First-principles data

With DFT (r2SCAN), we obtain for LaAu₄Ga (Cmcm) a CIELAB lightness of 83, a CIELAB a* (+ red, − green) of 0.00, a b* of 12 and a C*_ab of 12. Calculations on SrCaPdAg (F-43m) with DFT (r2SCAN) yield a CIELAB lightness of 84, a CIELAB a* (+ red, − green) of 0.00, a b* of 18 and a C*_ab of 18. Calculations on Ti₄ZnGe₇ (I-4m2) with DFT (r2SCAN) yield a CIELAB lightness of 79, a CIELAB a* (+ red, − green) of -2, a b* of 1 and a C*_ab of 2. With DFT (r2SCAN), we obtain for Sr₂Rh₄PtSn₃ (P-4m2) a CIELAB lightness of 77, a CIELAB a* (+ red, − green) of 1, a b* of 3 and a C*_ab of 3.